Calculated properties

Q: What does DFT (r2SCAN) give for tetragonal Ga2ZnGeN4 (space group I-42m, no. 121)?
A: The lattice thermal conductivity along a at 300 K by the Boltzmann equation in r2SCAN is 84.70 W/(m K), the lattice thermal conductivity along b at 300 K by the Boltzmann equation in r2SCAN is 84.70 W/(m K), the lattice thermal conductivity along c at 300 K by the Boltzmann equation in r2SCAN is 88.61 W/(m K), the free path beyond which half of the heat is carried at 300 K by the Boltzmann equation in r2SCAN is 332.0 nm, the mean lattice thermal conductivity with one isotope of each element at 300 K by the Boltzmann equation in r2SCAN is 95.36 W/(m K) and the share of the heat-carrying phonons' scattering that is by four-phonon collisions at 300 K by the Boltzmann equation in r2SCAN is 3.3 %.

Task: estimate the r2SCAN with HSE06 band edges result for Sb on the Se site (Sb_Se) in skutterudite Rh2Ge3Se3 (18f site at (0.02, 0.19, 0.33), most favorable growth conditions for the defect).
Answer: formation energy with Fermi level at valence band top (charge 0) 0.64 eV and formation energy with Fermi level at valence band top (charge -1) 0.64 eV

Q: What does a hydrogen-like model (on r2SCAN+rVV10's band mass) give for N on the O site (N_O) in ilmenite SnTiO3 (remark: a hydrogen-like estimate)?
A: The defect's acceptor level, above the valence-band top is 0.01 eV and the defect's deepest level, from the nearer band edge is 0.01 eV.

Task: estimate the r2SCAN with HSE06 band edges result for F on the O site (F_O) in monoclinic TaNdSr2O6 (space group P2_1/c, no. 14) (atomic position 4e: 0.18, 0.04, 0.27) (remark: further charges may be stable; 4f levels left out).
Answer: transition level above valence band (+1/0) 4.84 eV and transition level below conduction band (+1/0) 0.43 eV

Task: estimate the rVV10 result for monoclinic XeC2O4F2 (space group C2/m, no. 12) (under 1.5 GPa pressure) (remark: doubtful).
Answer: hole mass (harmonic mean over directions) 3.468 m_e

Task: estimate the hybrid DFT (HSE06) result for tetragonal GaYO2S (space group P4mm, no. 99).
Answer: calculated band gap 3.29 eV

Task: estimate the hybrid DFT (HSE06) result for MoCo2 (space group Cmcm).
Answer: lowest optical phonon at the zone centre (negative if imaginary) 120.0 cm⁻¹

Q: What does DFT (r2SCAN) give for GdWO4Br (space group P-1)?
A: The isochoric specific heat at 298 K is 0.287 J/(g K).